Calculated properties

We ran DFT (r2SCAN) on Zr5Al3N (P6_3/mcm, no. 193) and found that its averaged Zr self-IFC is 155 N/m, its averaged Al self-IFC is 116 N/m and its averaged N self-IFC is 157 N/m.

We ran r2SCAN+U on ZnVSF5 (P-1) and found that its averaged Zn self-IFC is 150 N/m, its averaged V self-IFC is 460 N/m, its averaged S self-IFC is 168 N/m and its averaged F self-IFC is 126 N/m.

We ran DFT (r2SCAN) on Ni20Ga3B6 (Fm-3m, no. 225) and found that its averaged Ni self-IFC is 184 N/m, its averaged Ga self-IFC is 122 N/m and its averaged B self-IFC is 174 N/m.

We ran DFT (r2SCAN) on LaCuMgS3 (P2_1/m, no. 11) and found that its averaged La self-IFC is 121 N/m, its averaged Cu self-IFC is 69 N/m, its averaged Mg self-IFC is 69 N/m and its averaged S self-IFC is 104 N/m.

We ran DFT (r2SCAN) on Ca5Ga6O14 (Cmc21) and found that its averaged Ca self-IFC is 131 N/m, its averaged Ga self-IFC is 384 N/m and its averaged O self-IFC is 222 N/m.

When CaMg2Bi2 (P-3m1, no. 164) is calculated with r2SCAN+rVV10, the averaged Ca self-IFC is 47 N/m, the averaged Mg self-IFC is 64 N/m and the averaged Bi self-IFC is 89 N/m.

We ran r2SCAN+rVV10 on C6H4KN3O3S (P2_12_12_1, no. 19) and found that its averaged K self-IFC is 37 N/m, its averaged C self-IFC is 768 N/m, its averaged O self-IFC is 368 N/m, its averaged N self-IFC is 745 N/m, its averaged H self-IFC is 228 N/m and its averaged S self-IFC is 1184 N/m.

When MgCrBO4 (Pnma, no. 62) is calculated with r2SCAN+U, the averaged Mg self-IFC is 170 N/m, the averaged Cr self-IFC is 415 N/m, the averaged B self-IFC is 454 N/m and the averaged O self-IFC is 313 N/m.

When YTiSbO6 (P-31c) is calculated with DFT (r2SCAN), the averaged Y self-IFC is 172 N/m, the averaged Ti self-IFC is 336 N/m, the averaged Sb self-IFC is 603 N/m and the averaged O self-IFC is 218 N/m.

When copper hydrogen selenite (P2_1/c, no. 14) is calculated with r2SCAN+rVV10, the averaged Cu self-IFC is 220 N/m, the averaged H self-IFC is 208 N/m, the averaged Se self-IFC is 531 N/m and the averaged O self-IFC is 284 N/m.

We ran r2SCAN+rVV10 on TlYTe2 (R-3m) and found that its averaged Tl self-IFC is 25 N/m, its averaged Y self-IFC is 94 N/m and its averaged Te self-IFC is 73 N/m.

We ran DFT (r2SCAN) on BiAlO3 (Pcca, no. 54) and found that its averaged Bi self-IFC is 229 N/m, its averaged Al self-IFC is 393 N/m and its averaged O self-IFC is 221 N/m.

When LuCoGa5 (P4/mmm, no. 123) is calculated with DFT (r2SCAN), the averaged Lu self-IFC is 161 N/m, the averaged Co self-IFC is 167 N/m and the averaged Ga self-IFC is 107 N/m.

We ran DFT (r2SCAN) on Ca3Ga3SbSi2O14 (P321) and found that its averaged Ca self-IFC is 104 N/m, its averaged Ga self-IFC is 376 N/m, its averaged Sb self-IFC is 643 N/m, its averaged Si self-IFC is 745 N/m and its averaged O self-IFC is 282 N/m.

We ran DFT (r2SCAN) on NdTa7O19 (P-6c2) and found that its averaged Nd self-IFC is 179 N/m, its averaged Ta self-IFC is 488 N/m and its averaged O self-IFC is 246 N/m.

When ZnMn3O7 (R-3, no. 148) is calculated with r2SCAN+U, the averaged Zn self-IFC is 167 N/m, the averaged Mn self-IFC is 475 N/m and the averaged O self-IFC is 252 N/m.